an estimate of Ce³⁺'s light (r2SCAN+U ΔSCF and a learned potential's force constants, scaled to measurement) predicts that Ca<sub>18</sub>Ac<sub>9</sub>P<sub>8</sub>NBr<sub>36</sub> (space group P3m1, No. 156) has an estimated Ce³⁺ 5d–4f photoluminescence (PL) energy of 1.88 eV.
r2SCAN predicts that MgHf<sub>2</sub>Pd<sub>3</sub> (space group P4/mmm, No. 123) has an average Bader volume per Mg atom of 6.0 Å3, an average Bader volume per Hf atom of 13.8 Å3 and an average Bader volume per Pd atom of 24.1 Å3.